r²SCAN run on o-MAX AlC2Mo2Ti finished: linear strain along a (%) per 1% increase in volume = 0.32, per cent change in c-axis length for a unit-cell volume change of 1 per cent = 0.35
GGA-PBEsol run on Ag2Al3Cu2 (space group #160), neutral Al vacancy (V_Al) (next to 6 Al and 6 Cu), 28-atom cell finished: mean density of states in a window of roughly ±0.4 eV centred on EF = 0.309 states/eV per atom
r²SCAN run on AgS7SiSm3 (space group #173), at 600 K finished: frequency at 50% cumulative lattice thermal conductivity for 100 nm grains = 46 cm-1, frequency at 90% cumulative lattice thermal conductivity for 100 nm grains = 105 cm-1
r2SCAN+U run on potassium ferrite (space group #122) finished: calculated density = 3.35 g/cm3
r²SCAN run on Sb3TeTi12 (space group #47) finished: logarithmic volume derivative of the magnetic moment = 1.76
HSE06+SOC run on Be2SeTe (space group #115), electrons as charge carriers finished: thermopower S with 1e+18 carriers/cm³ at 300 K = -360 uV/K, thermopower S with 1e+19 carriers/cm³ at 300 K = -176 uV/K, thermopower S with 1e+20 carriers/cm³ at 300 K = -67 uV/K
r2SCAN+U run on NaFeTiO4 (space group Pmc21) finished: calculated density = 4.33 g/cm3, energy relative to competing phases = 8 meV atom⁻¹; vs experiment: NaFeTiO4 (Pnma): density 4.339 g/cm³ (X-ray density, X-ray diffraction)
r2SCAN+rVV10 shifted to the HSE06 gap run on BiLa2S6Tl3 (space group #12) finished: principal refractive index at 589 nm (axis inclined 47° to c) = 3.14, refractive index nb at 589 nm = 3.14, refractive index n at 29° from [100] (λ = 589 nm) = 3.18
GGA-PBEsol run on AlIr2SbTa2 (space group #122), (213) surface (remark: may be polar) finished: surface energy per unit area = 2.4 J/m^2
HSE run on As2CaCd2 (space group #164) finished: calculated smallest direct band-gap energy Eg,dir = 1.02 eV
HSE12 run on HfMgSc (space group #156) finished: C13 = 13.54 GPa, C33 = 152.7 GPa, C44 = 36.94 GPa, polycrystalline Poisson's ratio ν (Hill average) = 0.210, polycrystalline longitudinal elastic wave velocity vl = 4.624 km/s, transverse sound velocity vt of the polycrystalline aggregate = 2.802 km/s
r2SCAN+rVV10 with HSE06 band edges run on Cs2PtC2 (10-10) on top of GeS (001) finished: VBO (Cs2PtC2 − GeS) = 0.63 eV, CBO (Cs2PtC2 − GeS) = 0.46 eV
r2SCAN+U run on ZnGa2VO6 (space group C2/c) finished: mean atoms-in-molecules (AIM) basin volume for Zn = 10.6 Å^3, mean atoms-in-molecules (AIM) basin volume for Ga = 8.1 Å^3, mean atoms-in-molecules (AIM) basin volume for V = 7.4 Å^3, mean atoms-in-molecules (AIM) basin volume for O = 13.3 Å^3
r2SCAN+rVV10 run on Hg4SSeTe2 (space group #121) finished: DOS at EF with SOC = 0.00 per eV per atom
r²SCAN run on O3PdZr (space group #4) finished: cell volume per atom = 12 Å3/atom
r²SCAN run on Cu3Pd4Sn2 (space group #12) finished: mean density of states in a window of roughly ±0.2 eV centred on EF = 0.278 states/eV per atom